Calculated properties

At the DFT (r2SCAN) level, Ca2Pd6P3 (P-62m) shows a field gradient Vzz (Ca) of 1.30 ×10²¹ V/m², a field gradient's asymmetry (Ca) of 0.00, a quadrupole coupling size (Ca) of 1.29 MHz, a highest NQR line (Ca) of 0.275 MHz, a field gradient Vzz (P) of 0.63 ×10²¹ V/m² and a field gradient's asymmetry (P) of 0.26.

According to DFT (r2SCAN), intermetallic Ca2Cu7Ga (No. 115) has a resistivity times mean free path along worst axis of 14.8 ×10⁻¹⁶ Ω m².